DFT results

- CuW₈ [I4/mmm]: MACE-MPA-0 (machine-learned potential) shear modulus (VRH average) 90.53 GPa, Young's modulus (Voigt–Reuss–Hill average) 245.6 GPa, C11 352.9 GPa, C12 250.7 GPa, C13 231.7 GPa, C33 446.4 GPa
- Ni₇Al₃ [C2/m]: MACE-MPA-0 (machine-learned potential) shear modulus (VRH average) 78.09 GPa, Young's modulus (Voigt–Reuss–Hill average) 204.1 GPa, isotropic Poisson ratio (VRH) 0.306, speed of sound (longitudinal, polycrystalline) 6.259 km/s, transverse wave speed cT in a polycrystalline solid 3.306 km/s, Debye characteristic temperature from elastic data 488.5 K
- In₄AuSb₅ [R3̄m]: PET-MAD-S 1.6 (machine-learned potential) shear modulus (VRH average) 10.44 GPa, Young's modulus (Voigt–Reuss–Hill average) 29.23 GPa, C11 64.03 GPa, C12 44.68 GPa, C13 39.13 GPa, C33 64.01 GPa
- InGa₂AuAs₄ [Pmm2]: MACE-MPA-0 (machine-learned potential) shear modulus (VRH average) 17.50 GPa, Young's modulus (Voigt–Reuss–Hill average) 47.58 GPa, isotropic Poisson ratio (VRH) 0.359, speed of sound (longitudinal, polycrystalline) 3.622 km/s, transverse wave speed cT in a polycrystalline solid 1.696 km/s, Debye characteristic temperature from elastic data 192.8 K
- PtHgF₆ [R3̄], with the lattice vectors of NiHgF₆: PBEsol shear modulus (VRH average) 14.44 GPa, Young's modulus (Voigt–Reuss–Hill average) 40.60 GPa, C11 97.38 GPa, C12 63.50 GPa, C13 63.63 GPa
- MgSbSe₂Br [C2/m]: SevenNet-0 (machine-learned potential) shear modulus (VRH average) 9.28 GPa, Young's modulus (Voigt–Reuss–Hill average) 23.65 GPa, isotropic Poisson ratio (VRH) 0.274, speed of sound (longitudinal, polycrystalline) 2.569 km/s, transverse wave speed cT in a polycrystalline solid 1.433 km/s, Debye characteristic temperature from elastic data 156.1 K
- HfAlSe [P4/nmm]: MACE-MPA-0 (machine-learned potential) shear modulus (VRH average) 46.81 GPa, Young's modulus (Voigt–Reuss–Hill average) 120.0 GPa, C11 123.9 GPa, C12 94.49 GPa, C13 56.72 GPa, C33 159.5 GPa
- BaAg₂SnS₃Se [P1]: PET-MAD-S 1.6 (machine-learned potential) shear modulus (VRH average) 15.86 GPa, Young's modulus (Voigt–Reuss–Hill average) 41.55 GPa, isotropic Poisson ratio (VRH) 0.310, speed of sound (longitudinal, polycrystalline) 3.349 km/s, transverse wave speed cT in a polycrystalline solid 1.757 km/s, Debye characteristic temperature from elastic data 197.1 K
- Ir₂P₂TeS [P2₁]: PET-OMat-S (machine-learned potential) shear modulus (VRH average) 103.8 GPa, Young's modulus (Voigt–Reuss–Hill average) 257.1 GPa, frequency of the highest optical mode at Γ in the computed cell 419.9 cm⁻¹, IrPTe–IrPS mixing energy (P213 endmembers as reference) 85.29 meV per atom, isotropic Poisson ratio (VRH) 0.239, speed of sound (longitudinal, polycrystalline) 5.570 km/s
- ZnCN2 [R-3m]: PET-OMat-S (machine-learned potential) shear modulus (VRH average) 31.57 GPa, Young's modulus (Voigt–Reuss–Hill average) 85.70 GPa, C11 126.2 GPa, C12 54.20 GPa, C13 70.67 GPa, C33 359.3 GPa
- TiTaRe₂Mo₂ [Imm2], periodic 1/1 multilayer: PET-OMAD-S (machine-learned potential) shear modulus (VRH average) 64.64 GPa, Young's modulus (Voigt–Reuss–Hill average) 178.1 GPa, frequency of the highest optical mode at Γ in the computed cell 339.1 cm⁻¹, isotropic Poisson ratio (VRH) 0.378, speed of sound (longitudinal, polycrystalline) 4.931 km/s, transverse wave speed cT in a polycrystalline solid 2.186 km/s
- Ni2SnO4 [Fd-3m]: SevenNet-l3i5 (machine-learned potential) (remark: not the ground state) shear modulus (VRH average) 43.46 GPa, Young's modulus (Voigt–Reuss–Hill average) 118.4 GPa, C11 180.3 GPa, C12 124.6 GPa, C44 58.57 GPa, isotropic Poisson ratio (VRH) 0.362
- Ca₂La₂Ir₃RuSn₄ [Fmm2]: PET-MAD-S 1.6 (machine-learned potential) shear modulus (VRH average) 32.32 GPa, Young's modulus (Voigt–Reuss–Hill average) 82.55 GPa, frequency of the highest optical mode at Γ in the computed cell 199.0 cm⁻¹, CaLaRu₂Sn₂–CaLaIr₂Sn₂ mixing energy (P4mm endmembers as reference) -9.822 meV per atom, isotropic Poisson ratio (VRH) 0.277, speed of sound (longitudinal, polycrystalline) 3.479 km/s
- Lu2S2O6ClF [Pm]: SevenNet-0 (machine-learned potential) shear modulus (VRH average) 19.46 GPa, Young's modulus (Voigt–Reuss–Hill average) 50.89 GPa, frequency of the highest optical mode at Γ in the computed cell 928.4 cm⁻¹, isotropic Poisson ratio (VRH) 0.307, speed of sound (longitudinal, polycrystalline) 3.995 km/s, transverse wave speed cT in a polycrystalline solid 2.107 km/s
- Tl₃Sb₂AsTe₆ [C2/m]: SevenNet-l3i5 (machine-learned potential) shear modulus (VRH average) 11.87 GPa, Young's modulus (Voigt–Reuss–Hill average) 31.25 GPa, frequency of the highest optical mode at Γ in the computed cell 135.8 cm⁻¹, TlAsTe₂–TlSbTe₂ mixing energy (R3̄m endmembers as reference) 6.077 meV per atom, isotropic Poisson ratio (VRH) 0.317, speed of sound (longitudinal, polycrystalline) 2.522 km/s
- ScSbO₃ [R3m]: PET-OMat-S (machine-learned potential) shear modulus (VRH average) 33.43 GPa, Young's modulus (Voigt–Reuss–Hill average) 88.49 GPa, C11 167.3 GPa, C12 84.83 GPa, C13 36.35 GPa, C33 125.0 GPa
- ScNiC2 [Amm2]: SevenNet-l3i5 (machine-learned potential) shear modulus (VRH average) 64.54 GPa, Young's modulus (Voigt–Reuss–Hill average) 171.2 GPa, isotropic Poisson ratio (VRH) 0.326, speed of sound (longitudinal, polycrystalline) 7.112 km/s, transverse wave speed cT in a polycrystalline solid 3.611 km/s, Debye characteristic temperature from elastic data 546.6 K